r2SCAN+rVV10 run on ordered Mg0.25Cd0.75Te (Amm2), Zn interstitial defect finished: Zn binding energy (one added atom) = -1.79 eV, voltage for inserting one zinc atom = -0.89 V, ΔV on adding one Zn atom = 14.9 Å^3, ΔM_tot of the cell on adding one Zn atom = 0.00 μB